[r²SCAN] Ga3AlP2Sb2 [Pmm2]: volume of the conventional unit cell = 195.2 Å³, number of atoms in the cell = 8
[r2SCAN+U+rVV10] KCdCo2Br8 [P1]: volume of the conventional unit cell = 356.0 Å³, number of atoms in the cell = 12, volume per atom = 29.67 Å³